Calculated properties

tetragonal Ag4AsSe4Cl in I-4, temperature: 600; PET-MAD, anharmonic (SCPH), on a structure that the potential relaxed and DFT didn't; vibrational entropy at 600 K from SCPH with a machine-learning potential 615 J/(mol K); onset temperature of phonon stability (SCPH, ML potential) 0.0 K; MLIP-based SCPH anharmonicity σ at T = 600 K excluding zero-point fluctuations 0.49